Computed values

| Formula | Symmetry | Functional | Result |
|---|---|---|---|
| Ac2Pb2O7 | No. 227 | r²SCAN | electric field gradient (EFG) V_zz at lead nuclei 15.2 ×10²¹ V/m²; EFG asymmetry parameter η at the Pb site 0.00; electric field gradient (EFG) V_zz at actinium nuclei -28.0 ×10²¹ V/m²; EFG asymmetry parameter η at the Ac site 0.00 |
| Al3Zn5Sr2 | No. 115 | r²SCAN | electric field gradient (EFG) V_zz at strontium nuclei 2.05 ×10²¹ V/m²; EFG asymmetry parameter η at the Sr site 0.20; absolute value of eQV_zz/h at the strontium nucleus 15.1 MHz; maximum strontium nuclear quadrupole resonance (NQR) frequency 2.51 MHz |
| In6Pd4Y | No. 121 | r²SCAN | electric field gradient (EFG) V_zz at yttrium nuclei 6.61 ×10²¹ V/m²; EFG asymmetry parameter η at the Y site 0.00; electric field gradient (EFG) V_zz at palladium nuclei -4.14 ×10²¹ V/m²; EFG asymmetry parameter η at the Pd site 0.97; absolute value of eQV_zz/h at the palladium nucleus 66.1 MHz; maximum palladium nuclear quadrupole resonance (NQR) frequency 17.6 MHz |
| Ca2Mg2As2O | I4/mmm | r²SCAN | electric field gradient (EFG) V_zz at oxygen nuclei -1.66 ×10²¹ V/m²; EFG asymmetry parameter η at the O site 0.00; absolute value of eQV_zz/h at the oxygen nucleus 1.03 MHz; maximum oxygen nuclear quadrupole resonance (NQR) frequency 0.309 MHz |
| V2TiAg2S6 | No. 12 | r²SCAN | electric field gradient (EFG) V_zz at vanadium nuclei -2.42 ×10²¹ V/m²; EFG asymmetry parameter η at the V site 0.08; absolute value of eQV_zz/h at the vanadium nucleus 3.04 MHz; maximum vanadium nuclear quadrupole resonance (NQR) frequency 0.652 MHz |
| Ca2BaF7 | No. 12 | r²SCAN | electric field gradient (EFG) V_zz at barium nuclei 10.2 ×10²¹ V/m²; EFG asymmetry parameter η at the Ba site 0.58; absolute value of eQV_zz/h at the barium nucleus 58.3 MHz; maximum barium nuclear quadrupole resonance (NQR) frequency 30.7 MHz; electric field gradient (EFG) V_zz at calcium nuclei 1.62 ×10²¹ V/m²; EFG asymmetry parameter η at the Ca site 0.34 |
| Al3Pt2NiZrHf2 | No. 38 | r²SCAN | electric field gradient (EFG) V_zz at zirconium nuclei 5.12 ×10²¹ V/m²; EFG asymmetry parameter η at the Zr site 0.50 |
| GdCuOSe | P4/nmm | r²SCAN | electric field gradient (EFG) V_zz at selenium nuclei 1.76 ×10²¹ V/m²; EFG asymmetry parameter η at the Se site 0.00 |
| BaCu2F8 | C2 | r²SCAN | electric field gradient (EFG) V_zz at barium nuclei -4.64 ×10²¹ V/m²; EFG asymmetry parameter η at the Ba site 0.05; absolute value of eQV_zz/h at the barium nucleus 26.5 MHz; maximum barium nuclear quadrupole resonance (NQR) frequency 13.2 MHz; electric field gradient (EFG) V_zz at copper nuclei -25.7 ×10²¹ V/m²; EFG asymmetry parameter η at the Cu site 0.03 |
| BaRhZn | P-6m2 | r²SCAN | electric field gradient (EFG) V_zz at zinc nuclei 8.41 ×10²¹ V/m²; EFG asymmetry parameter η at the Zn site 0.00; absolute value of eQV_zz/h at the zinc nucleus 24.8 MHz; maximum zinc nuclear quadrupole resonance (NQR) frequency 7.44 MHz |
| Zr4UN5 | No. 87 | r²SCAN | electric field gradient (EFG) V_zz at zirconium nuclei 1.14 ×10²¹ V/m²; EFG asymmetry parameter η at the Zr site 0.91; absolute value of eQV_zz/h at the zirconium nucleus 4.86 MHz; maximum zirconium nuclear quadrupole resonance (NQR) frequency 1.30 MHz |
| GaZnAu5 | No. 63 | r²SCAN | electric field gradient (EFG) V_zz at zinc nuclei 5.06 ×10²¹ V/m²; EFG asymmetry parameter η at the Zn site 0.41; absolute value of eQV_zz/h at the zinc nucleus 14.9 MHz; maximum zinc nuclear quadrupole resonance (NQR) frequency 4.34 MHz; electric field gradient (EFG) V_zz at gallium nuclei -8.17 ×10²¹ V/m²; EFG asymmetry parameter η at the Ga site 0.01 |
| Rh3NiNa3S8 | No. 166 | r²SCAN | electric field gradient (EFG) V_zz at sodium nuclei -0.41 ×10²¹ V/m²; EFG asymmetry parameter η at the Na site 0.04; absolute value of eQV_zz/h at the sodium nucleus 1.02 MHz; maximum sodium nuclear quadrupole resonance (NQR) frequency 0.511 MHz; electric field gradient (EFG) V_zz at nickel nuclei 0.85 ×10²¹ V/m²; EFG asymmetry parameter η at the Ni site 0.00 |
| Al3V4Ti2 | No. 12 | r²SCAN | electric field gradient (EFG) V_zz at titanium nuclei -2.95 ×10²¹ V/m²; EFG asymmetry parameter η at the Ti site 0.13; absolute value of eQV_zz/h at the titanium nucleus 17.6 MHz; maximum titanium nuclear quadrupole resonance (NQR) frequency 3.77 MHz |
| HgMgI3 | No. 12 | r²SCAN+rVV10 | electric field gradient (EFG) V_zz at magnesium nuclei 0.78 ×10²¹ V/m²; EFG asymmetry parameter η at the Mg site 0.23; absolute value of eQV_zz/h at the magnesium nucleus 3.73 MHz; maximum magnesium nuclear quadrupole resonance (NQR) frequency 1.11 MHz |
| Cd2CuNaF8 | No. 65 | r²SCAN | electric field gradient (EFG) V_zz at sodium nuclei -1.98 ×10²¹ V/m²; EFG asymmetry parameter η at the Na site 0.84; absolute value of eQV_zz/h at the sodium nucleus 4.99 MHz; maximum sodium nuclear quadrupole resonance (NQR) frequency 2.77 MHz; electric field gradient (EFG) V_zz at copper nuclei 3.06 ×10²¹ V/m²; EFG asymmetry parameter η at the Cu site 0.09 |